amorphous 39.9Ta₂O₅–60.1TiO₂ (mol%) by r2SCAN+rVV10 (remark: a learned potential made the glass) → vibrational entropy at 300 K 2.31 k_B per atom, zero-point energy 72.9 meV atom⁻¹